First-principles data

Formula  Symmetry  Method  evGW0 direct band gap [eV]
ottemannite Sn2S3  -  evGW0 from r2SCAN  1.66
trigonal ZrSnSe4  P-3m1  evGW0 from r2SCAN  1.95